Simulation summary

Q: What does r²SCAN+rVV10 give for P2/c ZnWO4(110) on Fm-3m Rb2SnCl6(110)?
A: The work of separation is 0.262 J/m², the shortest distance across is 2.50 Å and the interface dipole is 0.838 eV.

Q: What does r²SCAN+rVV10 give for the Cr2AlC (0001)/Ti3Al (0001) interface?
A: The work of separation is 5.47 J/m², the shortest distance across is 2.70 Å and the contact potential is 0.32 eV.

Task: estimate the r²SCAN+rVV10 result for the Cu3PSe4 (010)/Cu2ZnSiS4 (010) interface.
Answer: work of separation 0.797 J/m², shortest distance across 2.27 Å and interface dipole 0.180 eV

Q: What does r²SCAN+rVV10 give for the Zr (10-10)/Li2ZrF6 (10-11) interface (remark: this method failed a lab check: work of separation)?
A: The work of separation is 0.89 J/m².

Q: What does r²SCAN+rVV10 give for the LiCl (100)/Mg2Ge (110) interface?
A: The work of separation is 0.322 J/m², the shortest distance across is 2.50 Å and the interface dipole is -0.897 eV.

Q: What does r²SCAN+rVV10 give for the cubic GeTe (100)/LiRhO2 (10-14) interface?
A: The work of separation is 1.42 J/m², the shortest distance across is 1.93 Å and the interface dipole is 0.102 eV.

Task: estimate the r²SCAN+rVV10 result for the FeSe2 (101)/BaZrO3 (100) interface.
Answer: work of separation 0.655 J/m², shortest distance across 2.95 Å and interface dipole -0.204 eV

Q: What does r²SCAN+rVV10 give for the MgB9N (0001)/CaGa4O7 (100) interface?
A: The work of separation is 2.53 J/m², the shortest distance across is 1.40 Å and the interface dipole is 0.85 eV.

Task: estimate the r²SCAN+rVV10 result for the AlN (10-10)/MgO (100) interface.
Answer: work of separation 1.42 J/m², shortest distance across 1.86 Å and interface dipole 1.77 eV

Task: estimate the r²SCAN+rVV10 result for the Na3Sb (10-11)/SrMg2As2 (10-11) interface.
Answer: work of separation 0.71 J/m², shortest distance across 2.80 Å and interface dipole -0.67 eV

Task: estimate the r²SCAN+rVV10 result for Ru (0001)/BeO (10−10) (remark: this method failed a lab check: a work of adhesion's change between two substrates).
Answer: work of separation 0.82 J/m², work of adhesion (at most twice the metal's surface energy) 0.82 J/m² and contact angle 138 degrees

Task: estimate the r²SCAN+rVV10 result for the Gd3BiO3 (100)/KMgF3 (100) interface.
Answer: work of separation 0.777 J/m², shortest distance across 1.96 Å and interface dipole 1.11 eV

Q: What does r²SCAN+rVV10 give for the PbI2 (0001)/InSb (111)A interface?
A: The work of separation is 0.251 J/m², the shortest distance across is 3.47 Å and the interface dipole is -0.186 eV.

Task: estimate the r²SCAN+rVV10 result for Mg(0001) on ZrO2(−111) (baddeleyite structure) (remark: this method failed its lab check).
Answer: work of separation 1.03 J/m², work of adhesion (at most twice the metal's surface energy) 1.03 J/m² and contact angle 57 degrees

Task: estimate the r²SCAN+rVV10 result for the Y2Ti2O7 (100)/monoclinic BiVO4 (010) interface.
Answer: work of separation 1.07 J/m², shortest distance across 2.07 Å and interface dipole -0.296 eV

Q: What does r²SCAN+rVV10 give for the SrZnO2 (001)/ZrS2 (0001) interface?
A: The work of separation is 0.89 J/m², the shortest distance across is 2.12 Å and the interface dipole is -0.79 eV.

Q: What does r²SCAN+rVV10 give for I4/mmm Ca4As2O(001) on I-43d Bi4Ge3O12(100)?
A: The work of separation is 1.65 J/m², the shortest distance across is 2.12 Å and the interface dipole is -1.61 eV.

Q: What does r²SCAN+rVV10 give for the Ba3P14 (10-1)/Cu2CdSiS4 (110) interface, lattice match 2?
A: The work of separation is 0.389 J/m², the shortest distance across is 2.31 Å and the interface dipole is -1.07 eV.

Task: estimate the r²SCAN+rVV10 result for Fm-3m Ag(100) on Fm-3m BaO(100) (remark: this method failed a lab check: work of separation).
Answer: work of separation 0.60 J/m²

Q: What does r²SCAN+rVV10 give for the Pb3O4 (100)/AlInAs2 (100) [zincblende (110)] interface?
A: The work of separation is 1.58 J/m², the shortest distance across is 1.71 Å and the interface dipole is 0.41 eV.

Task: estimate the r²SCAN+rVV10 result for Ni (111)/β-silicon nitride-type Si3N4 (0001) (remark: this method failed its lab check).
Answer: work of separation 2.58 J/m², work of adhesion (at most twice the metal's surface energy) 2.58 J/m² and contact angle 88 degrees

Task: estimate the r²SCAN+rVV10 result for the Fe (100)/Ni3S2 (10-11) interface.
Answer: work of separation 2.86 J/m², shortest distance across 2.21 Å and contact potential -0.87 eV

Q: What does r²SCAN+rVV10 give for Pb (001)/MoN (10−11)?
A: The work of separation is 1.62 J/m², the work of adhesion (at most twice the metal's surface energy) is 0.93 J/m², the contact angle is 0 degrees and the spacing is 2.15 Å.

Q: What does r²SCAN+rVV10 give for Au(001) on Al2O3(11−20) (corundum structure) (remark: this method failed a lab check: a work of adhesion's change between two substrates)?
A: The work of separation is 0.80 J/m², the work of adhesion (at most twice the metal's surface energy) is 0.80 J/m² and the contact angle is 115 degrees.
Experiment gives Au on Al2O3 a work of adhesion of 0.53 J/m² (polycrystal, sintered at 1000 C in air).